compound & space group & theory & remark & total magnetic moment [μB/formula unit] \\
\hline
intermetallic CoPt3 & P4/nmm & optB88-vdW & another spin order may be lower & 2.09 \\
intermetallic Fe2CoZn & P4mm & DFT (r2SCAN) & another spin order may be lower & 7.03 \\
beta-ferrous sulphate & - & DFT-PBEsol & other calculations of this phase find no net moment & 4.00 \\
lanthanum cadmium vanadium oxide La2CdVO6 & P2_1/c & PBE+U & another spin order may be lower & 1.0 \\
BePo (beryllium polonide) & P6_3mc & r2SCAN+rVV10 & - & 0.00 \\
hafnium nickel boride HfNi2B2 & I4/mmm & DFT (r2SCAN) & - & 0.00 \\
manganese iridium germanide MnIrGe2 & P6/mmm & DFT-PBEsol & another spin order may be lower & 1.73 \\
Si2O3(OH)2·2H2O & P1 & r2SCAN+rVV10 & - & 0.00 \\
intermetallic Li9Sm3Tl4 & C2 & DFT-PBEsol & 4f moments left out & 0.00 \\
manganese tin carbide Mn3SnC & R-3m & HSEsol & - & 0.24 \\
CuAlSi2O6 & C2/c & DFT (r2SCAN) & - & 0.00 \\
intermetallic TaVPd4 & Pmmm & DFT (r2SCAN) & - & 0.00 \\